First-principles data

Q: What does r2SCAN, static, by perturbation theory give for AgGaGeS4 (silver gallium germanium sulfide) (space group I-4, #82)?
A: The powder average of the second-order non-linear coefficient d at zero frequency is 17.38 pm/V and the maximum static SHG coefficient for parallel polarizations is 23.74 pm/V.

Task: estimate the r2SCAN, static, by perturbation theory result for cristobalite-type boron arsenate.
Answer: powder average of the second-order non-linear coefficient d at zero frequency 2.45 pm/V and maximum static SHG coefficient for parallel polarizations 3.35 pm/V